| Formula | Space group | System | Method | Maximum local spin moment [Bohr magnetons] |
|---|---|---|---|---|
| MnCa2Br6 | C2/m | freestanding sheet, number of layers: 2 | LDA | 4.324 |